## Al2Si2O9H4 (Cc)
r2SCAN+rVV10 results
layer thickness between outermost nuclei: 5.26 Å
layer spacing in the crystal: 7.13 Å
shortest contact between layers: 1.93 Å